Calculations on Li5O5Ta in #12 with r²SCAN+rVV10 yield a volume of the unit cell of 211.4 Å³ and a number of atoms in the cell of 22.

With r²SCAN+D3(BJ), we obtain for CuScTe2 in #113 a volume of the unit cell (Z = 2) of 196.6 Å³.

Calculations on NbIr3Al2 in P4/mmm with r2SCAN meta-GGA yield a volume of the unit cell of 85.26 Å³ and a number of atoms in the cell of 6.

With DFT (PBE), we obtain for Al2Pt2Y in #139 a volume of the unit cell of 187.7 Å³ and a number of formula units Z of 2.

Calculations on Cd3Mg2Se5 in #166 with r2SCAN meta-GGA yield a volume of the unit cell (hexagonal axes) of 661.2 Å³ and a number of atoms in the cell of 30.

With PBE+U, we obtain for Li2Mn3NiO8 in #166 a volume of the unit cell (hexagonal axes) of 428.8 Å³ and a number of atoms in the cell of 42.

Calculations on CoB2 (cobalt diboride) in #11 with r2SCAN meta-GGA yield a volume of the unit cell of 46.02 Å³, a number of atoms in the cell of 6 and a volume per atom of 7.670 Å³.

Calculations on La4Se5S in Pm with r2SCAN meta-GGA yield a volume of the unit cell of 301.4 Å³ and a number of formula units Z of 1.

With r2SCAN meta-GGA, we obtain for C2HfTa in #123 a volume of the unit cell of 46.83 Å³ and a number of formula units Z of 1.

With r2SCAN meta-GGA, we obtain for Ga2MgTi in #123 a volume of the unit cell of 64.72 Å³ and a number of atoms in the cell of 4.

Calculations on kesterite CZTSe with r2SCAN meta-GGA yield a volume of the unit cell of 369.9 Å³ and a number of atoms in the cell of 16.

Calculations on wurtzite CuI in P63mc with r2SCAN meta-GGA yield a volume of the unit cell of 109.1 Å³, a number of formula units Z of 2 and a volume per atom of 27.27 Å³.

With DFT (PBEsol), we obtain for MnSe (manganese selenide) in #36 a volume of the unit cell (Z = 4) of 185.4 Å³.

With DFT (PBEsol), we obtain for AlB2-type tungsten diboride a volume of the unit cell (Z = 1) of 26.02 Å³.

Calculations on As2BGa in #160 with DFT-LDA yield a volume of the unit cell (hexagonal axes) of 211.0 Å³, a number of formula units Z of 3 and a volume per atom of 17.58 Å³.

Calculations on Cd5Hg3Te8 in #8 with PET-OMAD-S (machine-learned potential) yield a volume of the unit cell of 1101 Å³ and a number of atoms in the cell of 32.

With DFT (PBEsol), we obtain for Be3MgO4 in #186 a volume of the unit cell (Z = 2) of 128.4 Å³ and a volume per atom of 8.022 Å³.

Calculations on Al4In9La11 in #65 with r2SCAN meta-GGA yield a volume of the unit cell (Z = 2) of 1395 Å³.

Calculations on rocksalt barium telluride with HSEsol yield a volume of the unit cell of 337.7 Å³, a number of formula units Z of 4 and a volume per atom of 42.21 Å³.

Calculations on PtRhW in #44 with r2SCAN meta-GGA yield a volume of the unit cell of 88.41 Å³, a number of formula units Z of 2 and a volume per atom of 14.74 Å³.

Calculations on Al2RhRu3Ti2 in #119 with DFT (PBEsol) yield a volume of the unit cell of 218.2 Å³ and a number of formula units Z of 2.

Calculations on cubic strontium fluoride with DFT (PBEsol) yield a volume of the unit cell of 191.9 Å³ and a number of formula units Z of 4.

With vdW-DF, we obtain for Rb2SiF6 in Fm-3m a volume of the unit cell (36 atoms) of 612.0 Å³.

With DFT (PBEsol), we obtain for GePd2Sc2 in #15 a volume of the unit cell of 344.7 Å³ and a number of formula units Z of 4.